- Mo deposited on AlSb (110): DFT-r2SCAN specific interface energy γi 1.16 J/m2
- BaPdSb (P-6m2): r2SCAN-L formation energy from the elements -0.99 eV per atom
- Ga2SiSe (I-42d): DFT-PBEsol formation energy from the elements -0.23 eV per atom
- sodium indium telluride NaInTe2 (I4/mcm): r2SCAN, corrected for spin-orbit coupling formation energy from the elements -0.74 eV per atom
- KFeP (P4/nmm): r2SCAN+rVV10 largest local moment 2.59 Bohr magnetons, magnetization 0.00 T, absolute DOS spin polarization at EF 0.00 %, energetic preference for ferromagnetism over the lowest-lying alternative ordering -222 meV per magnetic atom
- Mo2Co6P3 (Pmmn): DFT-r2SCAN magnetization 0.63 T, Fermi-level spin polarization -54 %
- tetragonal YSi2 (001) with a Cr2AlC (0001) overlayer: r2SCAN+rVV10 ideal work of separation 4.02 J/m2, minimum atom–atom distance between film and substrate 2.25 Å, work function of Cr2AlC minus that of YSi2 0.23 eV
- Sc4PAsBi2 (P2/m): MACE-MPA-0 (machine-learned potential) lowest zone-centre optic mode frequency (negative when imaginary) 57.03 1/cm
- gallium vanadium oxide Ga4V2O9 (P-3c1), 300 K: r2SCAN+U median mean free path of heat carriers 22 nm, v_median of heat-carrying phonons 3.8 km/s, median relaxation time τ of the heat carriers 4.6 ps
- Sr2IrCuIn4 (Amm2): DFT-r2SCAN elastic tensor component C44 27.2 GPa, elastic tensor component C55 26.0 GPa, elastic tensor component C66 52.9 GPa
- aluminum carbide Al4C7 (R-3m), non-spin-polarized: r2SCAN+rVV10 density 2.47 g/cm³, cohesive energy (E_coh) 6.09 eV per atom
- Ni2RhPt3 intermetallic (P4/mmm): DFT-r2SCAN L* (CIELAB colour) 87, CIE 1976 a* coordinate 1, CIELAB yellow-blue coordinate b* 3, CIELAB chroma C* 3
- sulvanite Cu3NbTe4 (P-43m): r2SCAN+rVV10 calculated electronic band gap 1.08 eV
- gadolinium scandium sulfide GdScS3 (Pnma): rev-vdW-DF2 formation energy from the elements -2.14 eV per atom
- CdBeSi2N4 (I-4): DFT-r2SCAN volume 10.1 A^3/atom
- magnesium lanthanum tantalum oxide Mg2LaTaO6 (C2/m): r2SCAN+D3(BJ) (remark: doubtful: it includes the strain energy of another functional's geometry) formation energy from the elements -3.12 eV per atom
- wurtzite beryllium selenide, oxygen replacing selenium (O_Se): r2SCAN with HSE06 band edges ZPL energy for hole capture by the -2 charge state 2.94 eV, relaxation energy E_rel (hole capture, initial charge -2) 1.05 eV, free-to-bound emission peak (radiative hole capture, initial q = -2) 1.89 eV, full width at half maximum of the emission band at room temperature for hole capture at charge -2 0.62 eV
- lanthanum copper magnesium selenide LaCuMgSe3 (P2_1/m): DFT-r2SCAN RMS atomic displacement (La, a axis, 298 K) 0.097 Å, root-mean-square displacement of lanthanum atoms along b at 298 K 0.079 Å, root mean square atomic displacement (La, ∥ c, 298 K) 0.095 Å, RMS atomic displacement (Cu, a axis, 298 K) 0.129 Å, root-mean-square displacement of copper atoms along b at 298 K 0.115 Å, root mean square atomic displacement (Cu, ∥ c, 298 K) 0.107 Å
- Si (100) with a Te (10-10) overlayer: r2SCAN+rVV10 minimum atom–atom distance between film and substrate 2.52 Å, interface dipole -0.23 eV
- cesium manganese arsenide CsMn4As3 (P4/mmm): DFT-r2SCAN distance to the convex hull 0.0 meV/atom, cohesive energy (E_coh) 3.36 eV per atom, density 5.04 g/cm³
- melt-quenched amorphous Al–O–N (45.5 at.% Al, 27.3 at.% O and 27.3 at.% N): r2SCAN+rVV10 (remark: a learned potential made the glass; this method failed its lab check; its conductivities tend to be low) Allen–Feldman (AF) thermal conductivity at room temperature 1.60 W/(m·K), thermal diffusivity (300 K) 0.672 mm²/s
- CaTaNO2 (I4/mcm): sX-LDA calculated electronic band gap 1.92 eV [experiment: CaTaNO2 (perovskite, Pnma): optical gap 2.4 eV (powder, 298 K, diffuse reflectance onset)]
- beta-oxygen (O): HSE06+D3 (remark: doubtful) hole conductivity effective mass (directional harmonic mean) 4.867 m_e
- Na2PtC2 (P-3m1), holes: HSE06+SOC S (600 K, doping 1e+18 cm⁻³) 584 μV/K, S (600 K, doping 1e+19 cm⁻³) 508 μV/K, S (600 K, doping 1e+20 cm⁻³) 315 μV/K, S (600 K, doping 1e+21 cm⁻³) 136 μV/K
- C22H34CoN2O20Zn (P-1): r2SCAN+U+rVV10 shifted to the HSE06 gap direct optical absorption onset E_onset at 1 μm⁻¹ 4.48 eV, calculated offset of the absorption onset above the band gap 0.19 eV, direct optical absorption onset E_onset at 10 μm⁻¹ 4.93 eV, direct-transition absorption coefficient α(589 nm) 0.00 per μm, theoretical maximum power conversion efficiency of a 0.5 μm thick solar cell from direct absorption 0.0 %
- RuZn5 intermetallic (Cmmm): DFT-r2SCAN volume 13.7 A^3/atom
- amorphous Si72Zr22Mg6 oxynitride with 36% N: DFT-r2SCAN (remark: a learned potential made the glass) static k value 8.98
- sodium aluminum chromium oxide NaAlCr2O8 (C2/m): DFT-HSE06 calculated electronic band gap 3.57 eV
- W2RhIr5 (Amm2): DFT-r2SCAN n(W 5d) per atom summed over filled states 4.8, barycentre of the filled part of the W 5d band referenced to the Fermi energy -4.01 eV, n(Rh 4d) per atom summed over filled states 8.2, barycentre of the filled part of the Rh 4d band referenced to the Fermi energy -3.73 eV, n(Ir 5d) per atom summed over filled states 7.8, barycentre of the filled part of the Ir 5d band referenced to the Fermi energy -4.17 eV
- yttrium rhodium oxide Y3RhO6 (R-3), 300 K: DFT-r2SCAN phonon thermal conductivity 12 W/(m·K), lattice thermal conductivity without isotope scattering 12 W/(m·K), lattice thermal conductivity of a polycrystal with 100 nm grains 6.4 W/(m·K), phononic thermal diffusivity 5.1 mm²/s, CV 2.40 MJ/(m³ K), heat-capacity-weighted mean anharmonic linewidth relative to frequency (%) 1.1
- SrAu2(SO4)4 (C2/c): DFT-r2SCAN K/G 1.90, compressional wave velocity 3.21 km/s, speed of sound (transverse waves) 1.78 km/s, Debye velocity 1.98 km/s, Debye temperature 234 K, amorphous limit of the lattice thermal conductivity 0.59 W/(m·K)
- Y4Mg5Zr intermetallic (P4/mmm): DFT-r2SCAN B0 48 GPa